Calculations on YMnO4 (I41/amd) with r2SCAN + SOC yield a μ_orb of Mn (spins ∥ c) of -0.029 μB and a Mn orbital moment for magnetization along the a axis of -0.021 μB.